| Formula | Space group | Theory | Result |
|---|---|---|---|
| zinc germanium nitride | R-3m | PET-MAD-S 1.6 (machine-learned potential) | modulus of rigidity (Hill average) 102.4 GPa; E_Hill 265.7 GPa; stiffness matrix element C11 444.3 GPa; stiffness matrix element C12 151.4 GPa; stiffness matrix element C13 86.42 GPa; stiffness matrix element C33 432.9 GPa |
| Os3Si4As3 | Im-3m | r²SCAN+rVV10 | enthalpy of formation -0.24 eV atom⁻¹ |